compound & symmetry & system & functional & remark & result \\
\hline
MnSe & P63/mmc & (11-20) surface, 7.5 Å film & PET-OMat-S (machine-learned potential) & not the ground state & surface energy 0.5 J/m² \\
Fe2TiSi & Fm-3m & electrons & r2SCAN+SOC & The undoped crystal's own electrons and holes change the coefficient by 10 μV/K or more up to 10¹⁸ per cm³ at 600 K and up to 10²⁰ at 900 K, and the second set's often at heavier doping and lower temperature too. Those values, of which some even have their sign reversed, hang on the gap, and on giving electrons and holes the same relaxation time & highest power factor over relaxation time (300 K) 47 ×10¹⁰ W/(m K² s); highest power factor over relaxation time (600 K) 73 ×10¹⁰ W/(m K² s); highest power factor over relaxation time (900 K) 82 ×10¹⁰ W/(m K² s) \\
La$_2$ScPt$_7$P$_3$ & I$\bar{4}$m2, No. 119 & - & r²SCAN & - & mean Bader basin volume (La) 19.3 Å³; mean Bader basin volume (Sc) 9.5 Å³; mean Bader basin volume (Pt) 20.1 Å³; mean Bader basin volume (P) 14.6 Å³ \\
ordered Mg$_{0.5}$Zn$_{0.5}$Te & P$\bar{4}$m2, No. 115 & - & DD-RSH-CAM & - & calculated band gap 3.0 eV \\
triclinic rubidium niobate & - & holes & HSE06+SOC & - & Seebeck coefficient at 900 K (doping 1e+18 per cm³) 774 μV/K; Seebeck coefficient at 900 K (doping 1e+19 per cm³) 575 μV/K; Seebeck coefficient at 900 K (doping 1e+20 per cm³) 377 μV/K; Seebeck coefficient at 900 K (doping 1e+21 per cm³) 181 μV/K \\
Rb$_3$SbSeTe$_3$ & R3m, No. 160 & - & DD-PBE0 & - & calculated smallest direct gap 1.822 eV \\
(100)-oriented RuZn$_3$ surface & I4/mmm, No. 139 & 9.3 Å film & LDA & doubtful: it includes the strain energy of another functional's geometry & surface energy 2.4 J/m² \\
C$_{10}$H$_5$ClO$_3$ & P$\bar{1}$, No. 2 & - & r2SCAN+rVV10 & - & electrons per atom (filled shells, Cl 3p) 5.1; band centre from the valence band top (filled shells, Cl 3p) -3.56 eV \\
ZnInGaTe4 & I-4 & - & r2SCANh & without LO-TO splitting & highest zone-center phonon frequency 211 cm⁻¹ \\
Na2LiAlH6 & R-3 & - & r²SCAN & - & electrons per atom (filled shells, Al 3p) 2.2; band centre from the valence band top (filled shells, Al 3p) -3.29 eV; electrons per atom (filled shells, H 1s) 1.4; band centre from the valence band top (filled shells, H 1s) -2.53 eV \\
delafossite CuInO2 & R-3m & -1.5% uniaxial strain along [11-20] & GGA-PBEsol & - & lowest optical phonon at the zone centre (negative if imaginary) 125.0 cm⁻¹ \\
ZrNbSnS6 & P3m1 & - & r2SCAN+rVV10 & - & volume 22 Å³ per atom \\
Tl$_2$NpSnS$_4$ & P2/m, No. 10 & - & r2SCAN+rVV10 & - & mean Bader charge (Tl) 0.60 e; mean Bader charge (Np) 1.99 e; mean Bader charge (Sn) 1.11 e; mean Bader charge (S) -1.07 e \\
SrAlB3O7 & Cmme & - & r²SCAN & - & volume 9 Å³ per atom \\
crystalline HfLu electrode on a-ZrO$_2$, with 4.5 O/nm² at the interface & - & - & r²SCAN & a learned potential made the glass; this method failed its lab check & effective work function 3.294 eV \\
crystalline Zr$_3$TaN$_4$ electrode on a-ZrO$_2$, with 4.5 O/nm² at the interface & - & - & r2SCAN with HSE06 band edges & a learned potential made the glass; doubtful & hole barrier 3.764 eV \\
Cs2RuCl6 & Fm-3m & Rb substituting for Cs, 1 in 8 & r²SCAN & doubtful: the cells may be in different spin or electronic states, so their differences needn't come from the stated change & largest spin moment on one atom 1.464 μB \\
Si$_{0.57}$Ca$_{0.43}$O$_{0.938}$N$_{0.421}$ glass & - & - & r2SCAN+rVV10 & a learned potential made the glass & harmonic heat capacity (100 K) 0.266 J/(g K); harmonic heat capacity (150 K) 0.418 J/(g K); harmonic heat capacity (200 K) 0.540 J/(g K); harmonic heat capacity (250 K) 0.638 J/(g K); harmonic heat capacity (300 K) 0.716 J/(g K); harmonic heat capacity (400 K) 0.828 J/(g K) \\
V$_4$Mo$_2$Al$_3$C$_3$ & C2/c, No. 15 & - & r²SCAN & - & absorption of a small sphere in water (400 to 700 nm) 12 μm²/μm³; absorption of a small sphere in water (700 to 1350 nm) 6.1 μm²/μm³ \\
TiFeRhAl & F$\bar{4}$3m, No. 216 & - & r2SCAN+SOC & The undoped crystal's own electrons and holes change the coefficient by 10 μV/K or more up to 10¹⁹ per cm³ at 600 K and up to 10²⁰ at 900 K, and the second set's often at heavier doping and lower temperature too. Those values hang on the gap, and on giving electrons and holes the same relaxation time. HSE06 gives these bands a gap of 1.28 eV & undoped conductivity over relaxation time (300 K) 0.0069 ×10¹⁸ per Ω m s; undoped conductivity over relaxation time (600 K) 0.63 ×10¹⁸ per Ω m s; undoped conductivity over relaxation time (900 K) 3.3 ×10¹⁸ per Ω m s \\
Ba$_2$SiP$_2$ & P2$_1$/c, No. 14 & - & r2SCAN+rVV10 & - & shear modulus 27.1 GPa; Young's modulus 67.3 GPa; Poisson ratio 0.24; density 4.20 g/cm³; hydrostatic bulk modulus 43.1 GPa; universal anisotropy index 0.62 \\
BiCu$_2$O$_2$(AsO$_4$) & Pnma, No. 62 & - & r2SCAN+U & - & sizes of spin moments (with spin-orbit coupling, Cu) 0.69 μB \\
HfNb12O29 & I-4m2 & wavelength: 633, thickness: 10 & r2SCAN, for the best-conducting or the mean polarisation & - & energy of the lowest plasmon for the best-conducting or the mean polarisation 1.85 eV \\
Co$_6$Cu$_3$AlIn$_2$ & C2/m, No. 12 & - & r²SCAN & doubtful; without LO-TO splitting & highest zone-center phonon frequency 340 cm⁻¹ \\
AgCuGeSe3 & Cc & electrons & HSE06+SOC & - & Seebeck coefficient at 600 K (doping 1e+18 per cm³) -269 μV/K; Seebeck coefficient at 600 K (doping 1e+19 per cm³) -126 μV/K; Seebeck coefficient at 600 K (doping 1e+20 per cm³) -75 μV/K \\
Mg$_2$BiN$_3$ & Cmc2$_1$, No. 36 & - & DD-r2SCANH+SOC & - & calculated band gap 1.9 eV \\
Mn$_3$WO$_6$ & R$\bar{3}$, No. 148 & - & r2SCAN+U & - & net magnetic moment 0.0 μB per atom \\
Sc$_4$Zr$_5$ & I4/mmm, No. 139 & - & r²SCAN & - & formation energy 0.1 eV per atom \\
TiTa$_2$NiAl$_8$ & Fmmm, No. 69 & - & GGA-PBEsol & - & formation energy -0.3 eV per atom \\
BaCoGa$_3$ & Pm$\bar{3}$m, No. 221 & - & r²SCAN & - & electrons per atom (filled shells, Ba 5p) 5.9; band centre from the Fermi level (filled shells, Ba 5p) -13.82 eV; electrons per atom (filled shells, Co 3d) 8.0; band centre from the Fermi level (filled shells, Co 3d) -2.48 eV; electrons per atom (filled shells, Ga 4s) 1.4; band centre from the Fermi level (filled shells, Ga 4s) -6.44 eV \\
K2HfIrO6 & Fm-3m & - & HSE & - & calculated least direct gap 0.97 eV \\
1T-hafnium disulphide & P$\bar{3}$m1, No. 164 & bands: hse06, direction: fastest, kelvin: 300, field: 100, length: 50 & ensemble Monte Carlo (on r2SCAN's valleys corrected by HSE06) & - & drift velocity of electrons at 100 kV/cm 0.44 10⁷ cm/s; mean energy of electrons at 100 kV/cm 0.047 eV; mean velocity of electrons over their first 50 nm at 100 kV/cm 0.43 10⁷ cm/s; electron mobility along the field by Monte Carlo 53 cm²/(V s) \\